First-principles data

compound & space group & case & theory & remark & result \\
\hline
LiGaCl4 & I-4 & - & r2SCAN+rVV10 & - & average volume per atom 25 Å^3/atom \\
monoclinic PtZn8Ga2 & C2/m & - & r²SCAN & - & ε2 at 3 eV excluding the intraband (Drude) term 13; ε2 at 5 eV excluding the intraband (Drude) term 3.9 \\
trigonal BaSr2MgSi2O8 & P-3m1 & V_Ba center, at the chemical potential limit most favorable to the defect & r2SCAN with HSE06 band edges & further charges may be stable & ΔHf (EF = E_VBM + Eg/2) 0.18 eV \\
MgSc2S4 & Fd-3m & Co on Mg's site, in the growth that favours it most & r2SCAN with HSE06 band edges & - & defect formation energy at the valence band maximum (q = +3) 0.51 eV; defect formation energy at the valence band maximum (q = +2) -0.06 eV; defect formation energy at the valence band maximum (q = +1) -0.10 eV; defect formation energy at the valence band maximum (q = 0) 0.22 eV; defect formation energy at the valence band maximum (q = -1) 2.55 eV \\